According to HSE12s+SOC, NZr2 [P-3m1] has a density of states N(E) averaged over approximately EF ± 0.2 eV of 0.751 states/eV per atom and an avg. Fermi velocity vF of 3.044 10⁵ m/s. At the LAK level, Al3CoCuHf3Pd [P-6] shows a density of states N(E) averaged over approximately EF ± 0.2 eV of 0.327 states/eV per atom. At the HSE06 level, W4Rh [I4/m] shows a density of states N(E) averaged over approximately EF ± 0.2 eV of 0.791 states/eV per atom. According to BLYP, CrIr2Te4 [C2/m] has a density of states N(E) averaged over approximately EF ± 0.2 eV of 0.448 states/eV per atom, a spin polarization near the Fermi level of 49.10 % and a max. atomic spin moment ms of 3.273 μB. According to HSE06, CrV [Fd-3m] has a density of states N(E) averaged over approximately EF ± 0.2 eV of 0.787 states/eV per atom and an avg. Fermi velocity vF of 5.377 10⁵ m/s. At the TPSS level, fcc Ta shows a density of states N(E) averaged over approximately EF ± 0.2 eV of 1.226 states/eV per atom and an avg. Fermi velocity vF of 5.540 10⁵ m/s. At the v2-sregTM level, a (10-10) slab of GeNb3Si2Ti3 (about 12 Å thick (on the ordered crystal's own axes), with Pb for the outermost Si) shows a density of states N(E) averaged over approximately EF ± 0.2 eV of 0.757 states/eV per atom. According to PBEsol, the La2Pd2Te (100) surface [P4/mbm] (3.9 Å film) has a density of states N(E) averaged over approximately EF ± 0.2 eV of 0.466 states/eV per atom. At the r2SCAN level, AlAu5Zn4 [P4/mmm] (on the lattice of Pd5Zn4Al) shows a density of states N(E) averaged over approximately EF ± 0.2 eV of 0.210 states/eV per atom. According to r2SCAN, GeSi2TaW2 [Amm2] (at 10 GPa) has a density of states N(E) averaged over approximately EF ± 0.2 eV of 0.530 states/eV per atom. According to HSE06, La2Ni3Pd4 [Fmmm] (on the lattice of La2Pt3Pd4) has a density of states N(E) averaged over approximately EF ± 0.2 eV of 0.353 states/eV per atom. At the r2SCAN level, Ca2RuGa3 [R-3m] shows a density of states N(E) averaged over approximately EF ± 0.2 eV of 0.579 states/eV per atom, a Drude plasma energy ħω_p averaged over directions of 4.080 eV, an intraband plasma frequency ωp (E ∥ ab) of 4.241 eV, a ħω_p,c of 3.738 eV, an orientationally averaged ρλ figure of merit of 15.14 10⁻¹⁶ Ω m² and a basal-plane ρλ of 14.15 10⁻¹⁶ Ω m².